Simulation summary

With r2SCAN+rVV10, we obtain for rhombohedral La8 P3 Se5 (R-3m) a barycentre of the filled part of the Se 4p band referenced to the Fermi energy of -4.19 eV.
With r2SCAN+rVV10, we obtain for La4PTe3 (I4/mmm) a barycentre of the filled part of the Te 5s band referenced to the Fermi energy of -12.20 eV, a Te 5p PDOS per atom integrated over occupied states of 4.4 and a barycentre of the filled part of the Te 5p band referenced to the Fermi energy of -3.97 eV.
With r2SCAN+rVV10, we obtain for hexagonal Ca1 Ga2 Sb2 (P63/mmc) a barycentre of the filled part of the Sb 5p band referenced to the Fermi energy of -3.17 eV.
With r²SCAN, we obtain for monoclinic In1 Nb1 Ni1 Se3 (P21/m) a barycentre of the filled part of the Nb 4d band referenced to the Fermi energy of -3.43 eV, a Se 4p PDOS per atom integrated over occupied states of 4.5 and a barycentre of the filled part of the Se 4p band referenced to the Fermi energy of -3.98 eV.